With DFT (LDA), we obtain for Fe7Mn3 in P3m1 a density of states within about 0.2 eV of the Fermi level of 1.235 states/eV per atom. Calculations on Ba2GaBiAs in P21/m with r²SCAN+rVV10 yield a bulk modulus of 24 GPa. Calculations on ZrCu2P2 in P-3m1 with DFT-r2SCAN yield a phonon energy below which half of the resistivity at 77 K lies of 16 meV. With r²SCAN+rVV10, we obtain for vacancy-ordered double perovskite Cs2SnCl6 in Fm-3m an electron effective mass of 0.57 electron masses. Calculations on YSc(BO3)2 in R-3 (600 K) with DFT-r2SCAN yield a cubic forces at classical thermal displacements percent of harmonic of 20, a four phonon percent of heat carrying phonons scattering of 9 and a tunnelling percent of conductivity of 12. Calculations on NdFe4Sb12 in Im-3 with DFT-r2SCAN yield a formation energy of -0.1 eV per atom. With r²SCAN+rVV10, we obtain for KLi2BiCl6 in R-3 an electron effective mass of 1.30 electron masses. Calculations on ScZnSn2 in P4/mmm with DFT-r2SCAN yield a colour CIELAB (L*) of 85, a colour CIELAB (a*) of 0.00, a colour CIELAB (b*) of 4 and a colour CIELAB (C*) of 4.